{"compound": "Ti9Zn2Ga", "space_group": "P4/mmm", "method": "r2SCAN meta-GGA", "density of states at the Fermi energy [per eV per atom]": 0.86}
{"compound": "K2MgCl4", "space_group": "I4/mmm", "method": "r²SCAN+rVV10", "Pugh ratio (K/G)": 2.12, "longitudinal elastic wave velocity (v_l) [km/s]": 4.52, "sound velocity v_T (shear mode) [km/s]": 2.43, "average sound velocity [km/s]": 2.71, "Debye temperature [K]": 271, "κ_min [W/m·K]": 0.59}
{"compound": "clinopyroxene ZnCaGe2O6", "space_group": "C2/c", "method": "r2SCAN meta-GGA", "average net Bader charge per Ca atom [e]": 1.64, "average net Bader charge per Zn atom [e]": 1.42, "average net Bader charge per Ge atom [e]": 2.45, "average net Bader charge per O atom [e]": -1.32}
{"compound": "Mg2PdAu", "space_group": "P4/mmm", "method": "r2SCAN meta-GGA", "EFG V_zz (Mg) [×10²¹ V/m²]": -0.23, "asymmetry parameter η of the Mg EFG tensor": 0.63, "magnitude of the Mg quadrupole coupling constant [MHz]": 1.11, "highest Mg NQR frequency [MHz]": 0.313, "EFG V_zz (Pd) [×10²¹ V/m²]": -1.44, "asymmetry parameter η of the Pd EFG tensor": 0.00}
{"compound": "Y2LaAs3", "space_group": "P-3m1", "method": "r²SCAN+rVV10", "ω_p [eV]": 1.35, "rms Fermi velocity ⟨v_F²⟩^(1/2) [×10⁵ m/s]": 5.06, "ρ_0 × λ [×10⁻¹⁶ Ω m²]": 140}
{"compound": "BiSnInCu3", "space_group": "R3", "method": "PET-OMAD-S (machine-learned potential)", "E_form [eV/atom]": 0.2}
{"compound": "CaNaP", "space_group": "P-62m", "method": "optB88-vdW", "conduction-band effective mass [mₑ]": 0.27}
{"compound": "a-As7Se65Te28", "method": "r²SCAN+rVV10", "remark": "a learned potential made the glass; its conductivities tend to be high", "glass-limit thermal conductivity at 300 K from Cahill's formula [W/m·K]": 0.24, "high-temperature limit of the Cahill-Pohl minimum thermal conductivity [W/m·K]": 0.24, "longitudinal speed of sound [km/s]": 2.09, "transverse speed of sound [km/s]": 1.12}
{"compound": "Mg4AsSe2Cl", "space_group": "I4/mmm", "method": "DFT (PBEsol)", "average volume per atom [A^3/atom]": 20}
{"compound": "Mg6NiIn2", "space_group": "P-62m", "method": "r2SCAN meta-GGA", "E_form [eV/atom]": -0.1}
{"compound": "NbLi4KO5", "space_group": "P-1", "system": "interstitial H, at the defect's most favorable μ limit", "method": "r²SCAN with HSE06 band edges", "remark": "further charges may be stable", "defect formation energy E^f for a mid-gap Fermi level [eV]": 1.16}
{"compound": "Pt2Mg3Sr", "space_group": "C2/m", "method": "r2SCAN meta-GGA", "real part ε_1 of the complex permittivity for 633 nm light": -11, "imaginary dielectric function ε_2(633 nm)": 14}
{"compound": "HgMnTe2", "space_group": "R3m", "method": "r²SCAN+rVV10", "ω_p [eV]": 3.47, "rms Fermi velocity ⟨v_F²⟩^(1/2) [×10⁵ m/s]": 5.57, "ρ_0 × λ [×10⁻¹⁶ Ω m²]": 24.4, "minimum plasma energy ħω_p [eV]": 3.33, "largest intraband plasma frequency [eV]": 3.54, "ρλ along the most favorable axis [×10⁻¹⁶ Ω m²]": 23.4}
{"compound": "Y5ScAl4", "space_group": "P4/mmm", "method": "r2SCAN meta-GGA", "average volume per atom [A^3/atom]": 25}
{"compound": "full-Heusler SnHfRu2", "method": "r2SCAN meta-GGA", "Ru 4d electron count per atom (filled states)": 7.5, "band center ε_4d − E_F of occupied Ru states [eV]": -3.00, "Hf 5d electron count per atom (filled states)": 2.9, "band center ε_5d − E_F of occupied Hf states [eV]": -3.52, "Sn 5s electron count per atom (filled states)": 1.2, "band center ε_5s − E_F of occupied Sn states [eV]": -9.31}
{"compound": "MnHfAs2O8", "space_group": "I-4m2", "method": "r²SCAN+U", "conduction-band effective mass [mₑ]": 0.45}